Simulation summary

Formula, Symmetry, Case, Method, Surface formation energy [J/m²]
Fe5Sn, P-3m1, (01-11) face, r2SCAN+rVV10, 2.14